DFT results

[r2SCAN with HSE06 band edges] Sr6Y2Ga4O15 (space group C2), Y on Ga's site, site 4c at 0.01 0.51 0.23, in the growth that favours it most: ΔEf(q = +2) with the Fermi energy at the VBM = -1.08 eV, ΔEf(q = +1) with the Fermi energy at the VBM = -0.59 eV, ΔEf(q = 0) with the Fermi energy at the VBM = 0.82 eV, ΔEf(q = -1) with the Fermi energy at the VBM = 6.36 eV, ΔEf(q = -2) with the Fermi energy at the VBM = 10.12 eV
[r2SCAN with HSE06 band edges] Na2Li(NH2)3 (space group P4_2/m, tetragonal), V(Na), site 2a at 0 0 0, in equilibrium with the phases into which the crystal would decompose (remark: further charges may be stable): ΔEf(q = 0) with the Fermi energy at the VBM = 1.99 eV, ΔEf(q = -1) with the Fermi energy at the VBM = 3.32 eV
[r2SCAN with HSE06 band edges] 6H-rubidium magnesium fluoride, Ba(Rb), site 2b at 0 0 0.25, in the growth that favours it most (remark: further charges may be stable): ΔEf(q = +1) with the Fermi energy at the VBM = -6.97 eV, ΔEf(q = 0) with the Fermi energy at the VBM = 1.70 eV
[r2SCAN with HSE06 band edges] SrVO2(SeO3)F (space group Pbca), interstitial H, in the growth that favours it most (remark: further charges may be stable): ΔEf(q = +1) with the Fermi energy at the VBM = -1.98 eV, ΔEf(q = 0) with the Fermi energy at the VBM = 0.46 eV, ΔEf(q = -1) with the Fermi energy at the VBM = 5.40 eV
[r2SCAN+rVV10 with HSE06 band edges] ordered ZnTe0.25Se0.75 (space group P-43m, cubic), Fe(Zn), in the growth that favours it most: ΔEf(q = +1) with the Fermi energy at the VBM = -0.20 eV, ΔEf(q = 0) with the Fermi energy at the VBM = 0.37 eV, ΔEf(q = -1) with the Fermi energy at the VBM = 2.43 eV
[r2SCAN with HSE06 band edges] zincblende Ge0.5Si0.5 (space group F-43m, cubic), In(Ge), in the growth that favours it most: ΔEf(q = 0) with the Fermi energy at the VBM = 1.50 eV, ΔEf(q = -1) with the Fermi energy at the VBM = 1.65 eV
[r2SCAN with HSE06 band edges] stannite Cu2BeSnS4, Sm on Cu's site, in the growth that favours it most (remark: further charges may be stable): ΔEf(q = +2) with the Fermi energy at the VBM = 1.78 eV, ΔEf(q = 0) with the Fermi energy at the VBM = 3.12 eV
[r2SCAN with HSE06 band edges] Ba2Al2O5 (space group Imma), Cr on Al's site, site 4e at 0 0.25 0.07, in the growth that favours it most (remark: The perfect crystal gains by a distortion that a defect or a carrier set off in another calculation, so it is probably unstable at 0 K, and these numbers are for the undistorted form): ΔEf(q = +3) with the Fermi energy at the VBM = -3.19 eV, ΔEf(q = +2) with the Fermi energy at the VBM = -2.93 eV, ΔEf(q = +1) with the Fermi energy at the VBM = -1.44 eV, ΔEf(q = 0) with the Fermi energy at the VBM = 0.84 eV, ΔEf(q = -1) with the Fermi energy at the VBM = 3.83 eV, ΔEf(q = -2) with the Fermi energy at the VBM = 7.25 eV
[r2SCAN with HSE06 band edges] La2Ag2O2TeSe (space group P4mm, tetragonal), F(O), in the growth that favours it most: ΔEf(q = 0) with the Fermi energy at the VBM = 1.53 eV, ΔEf(q = -1) with the Fermi energy at the VBM = 3.70 eV
[r2SCAN+rVV10 with HSE06 band edges] InSbSe (space group Pm, monoclinic), Cl(Se), site 1b at 0.08 0.5 0.81, in the growth that favours it most: ΔEf(q = +1) with the Fermi energy at the VBM = 0.16 eV, ΔEf(q = 0) with the Fermi energy at the VBM = 1.40 eV, ΔEf(q = -1) with the Fermi energy at the VBM = 2.18 eV
[r2SCAN+rVV10 with HSE06 band edges] Na3SiSe4 (space group P21/c), As on Se's site, site 4e at 0.48 0.15 0.22, in the growth that favours it most: ΔEf(q = +1) with the Fermi energy at the VBM = 0.83 eV, ΔEf(q = 0) with the Fermi energy at the VBM = 1.40 eV, ΔEf(q = -1) with the Fermi energy at the VBM = 2.94 eV
[r2SCAN with HSE06 band edges] ScInS2 (space group R-3m, rhombohedral), Sc(In), in the growth that favours it most (remark: further charges may be stable): ΔEf(q = +2) with the Fermi energy at the VBM = 0.91 eV, ΔEf(q = 0) with the Fermi energy at the VBM = 1.79 eV